Calculated properties

At the r²SCAN level, RaBiCuS3 (P4/nmm) shows a volume of the conventional unit cell of 297.7 Å³ and a number of formula units Z of 2.

According to r²SCAN+U+rVV10, KAlVCl6 (P-31c) has a volume of the conventional unit cell (Z = 2) of 461.2 Å³ and a volume per atom of 25.62 Å³.

According to GFN1-xTB (tight binding), Ti6C (P-31m) has a volume of the conventional unit cell of 111.2 Å³ and a number of formula units Z of 1.

At the MACE-MPA-0+D3(BJ) (machine-learned potential) level, YSc2In3N6 (C2/m) shows a volume of the conventional unit cell (Z = 2) of 300.3 Å³.

At the LAK level, SrMg2P2 (I4/mmm) shows a volume of the conventional unit cell (Z = 2) of 226.8 Å³.

According to GFN1-xTB (tight binding), Ga4N3P (R3m) has a volume of the conventional unit cell (hexagonal axes) of 372.2 Å³ and a number of formula units Z of 3.

According to HSE06, Ga3Al2As4Sb (Cm) has a volume of the conventional unit cell of 481.9 Å³, a number of formula units Z of 2 and a volume per atom of 24.10 Å³.

At the r²SCAN+D3(BJ) level, TiGe2 (Immm) shows a volume of the conventional unit cell (Z = 2) of 93.96 Å³.

According to r²SCAN, K4Zn3SnF12 (Im-3m) has a volume of the conventional unit cell (40 atoms) of 595.2 Å³.

According to MACE-MPA-0 (machine-learned potential), LaNb2Ru3 (P4/mmm) has a volume of the conventional unit cell of 109.2 Å³, a number of atoms in the cell of 6 and a volume per atom of 18.20 Å³.

According to PBEsol, zinc-blende GaSb (F-43m) has a volume of the conventional unit cell (8 atoms) of 228.4 Å³.

At the PBEsol level, HoCo2Si2 (I4/mmm) shows a volume of the conventional unit cell (10 atoms) of 141.3 Å³.